DFT results

At the HSE06 with spin-orbit coupling level, BiScS2 (C2/c) shows a decrease in the HSE06 bandgap on including SOC of 0.00 eV.